Within GGA-PBEsol, CaMg9Co2 (space group P6/mmm) is found to have a conventional cell volume of 264.3 Å³ and a number of formula units Z of 1.
GaN (gallium(III) nitride) (space group P6<sub>3</sub>/mmc) was studied in DFT-LDA, where its conventional cell volume equals 37.41 Å³, its number of formula units Z equals 2 and its volume per atom equals 9.353 Å³.
Sn<sub>2</sub>GeSiO<sub>8</sub> (space group Cmm2) was studied in GGA-PBEsol, where its conventional cell volume equals 249.4 Å³, its number of formula units Z equals 2 and its volume per atom equals 10.39 Å³.
Sc2AsSe (space group R-3m) was studied in TM, where its conventional cell volume (hexagonal axes, Z = 3) equals 242.2 Å³ and its volume per atom equals 20.18 Å³.
MnAl<sub>2</sub> (space group P4/mmm) was studied in GGA-PBEsol, where its conventional cell volume (Z = 1) equals 46.76 Å³.
Within r²SCAN, Ba2AlTaO6 (space group Fm-3m) is found to have a conventional cell volume of 506.8 Å³ and a number of atoms in the cell of 40.
Within HSE12, Ca2Pt2Ga (space group Immm) is found to have a conventional cell volume (Z = 2) of 213.4 Å³.
RbY<sub>2</sub>TlSe<sub>4</sub> (space group P-6m2) was studied in PET-MAD-S 1.6 (machine-learned potential), where its conventional cell volume equals 240.1 Å³ and its number of atoms in the cell equals 8.
Within r2SCAN+rVV10, Rb<sub>3</sub>K<sub>4</sub>NaCl<sub>8</sub> (space group R-3m) is found to have a conventional cell volume (hexagonal axes, 48 atoms) of 1496 Å³.
Within r²SCAN, Sc<sub>2</sub>Ni<sub>3</sub>Ge (space group P6<sub>3</sub>/mmc) is found to have a conventional cell volume (Z = 2) of 168.9 Å³.
Ti<sub>3</sub>GaAl<sub>2</sub> (space group Cmmm) was studied in HSE12s, where its conventional cell volume equals 190.0 Å³ and its number of formula units Z equals 2.
Ni<sub>5</sub>BiIn<sub>9</sub> (space group P31m) was studied in r²SCAN, where its conventional cell volume (15 atoms) equals 298.6 Å³ and its volume per atom equals 19.91 Å³.
Within r2SCAN+rVV10, Ge<sub>4</sub>S<sub>2</sub>TeSe (space group Pm) is found to have a conventional cell volume of 189.2 Å³ and a number of formula units Z of 1.
La<sub>3</sub>Ni<sub>2</sub>N<sub>3</sub>Sb<sub>2</sub> (space group I4/mmm) was studied in r²SCAN, where its conventional cell volume (Z = 2) equals 366.5 Å³.
Within MACE-MPA-0 (machine-learned potential), MoSiB<sub>4</sub> (space group P6/mmm) is found to have a conventional cell volume of 57.30 Å³ and a number of formula units Z of 1.
Within DFT-LDA, KAu<sub>4</sub>In<sub>6</sub> (space group P-6m2) is found to have a conventional cell volume of 242.7 Å³ and a number of atoms in the cell of 11.
Within HSE, Pd<sub>2</sub>BiTe<sub>3</sub> (space group P-3m1) is found to have a conventional cell volume of 303.1 Å³ and a number of formula units Z of 2.
In<sub>2</sub>Al<sub>5</sub>As<sub>7</sub> (space group I-4m2) was studied in GGA-PBEsol, where its conventional cell volume (Z = 2) equals 678.7 Å³ and its volume per atom equals 24.24 Å³.
Within r²SCAN, B4N4Te3 (space group P2) is found to have a conventional cell volume (Z = 1) of 205.6 Å³.
Within r²SCAN, WNiP (space group P-62m) is found to have a conventional cell volume of 109.4 Å³ and a number of atoms in the cell of 9.
ScZrTcRu (space group F-43m) was studied in r²SCAN, where its conventional cell volume (16 atoms) equals 271.4 Å³.
Within DFT-LDA, Pd (palladium) (space group Fm-3m) is found to have a conventional cell volume of 56.67 Å³ and a number of atoms in the cell of 4.
Within r²SCAN, CdAl4Sb4Se (space group R3m) is found to have a conventional cell volume (hexagonal axes) of 882.1 Å³, a number of formula units Z of 3 and a volume per atom of 29.40 Å³.
Within GGA-PBEsol, CoFe<sub>2</sub>Si (space group Fm-3m) is found to have a conventional cell volume of 167.8 Å³ and a number of atoms in the cell of 16.
Within r2SCAN+rVV10, RaP<sub>3</sub> (space group P2<sub>1</sub>/c) is found to have a conventional cell volume of 420.3 Å³, a number of formula units Z of 4 and a volume per atom of 26.27 Å³.
RbAuCl<sub>4</sub> (rubidium tetrachloroaurate) (space group C2/c) was studied in r2SCAN+D4, where its conventional cell volume (Z = 4) equals 702.5 Å³ and its volume per atom equals 29.27 Å³.
Within AM05, Rb<sub>2</sub>NaAgTiSe<sub>4</sub> (space group C222) is found to have a conventional cell volume (Z = 2) of 576.4 Å³.
double perovskite tricalcium tungstate was studied in r2SCAN+rVV10, where its conventional cell volume equals 254.2 Å³, its number of atoms in the cell equals 20 and its volume per atom equals 12.71 Å³.
Within PET-OMAD-S (machine-learned potential), hcp calcium is found to have a conventional cell volume (2 atoms) of 81.24 Å³.
Li<sub>4</sub>CaSe<sub>2</sub>I<sub>2</sub> (space group P4/mmm) was studied in PBE+D3, where its conventional cell volume equals 234.4 Å³ and its number of atoms in the cell equals 9.
Within PBE0, β-cadmium tellurite is found to have a conventional cell volume of 1222 Å³ and a number of formula units Z of 16.
Ge3Si (space group P-6m2) was studied in GGA-PBEsol, where its conventional cell volume (8 atoms) equals 177.3 Å³.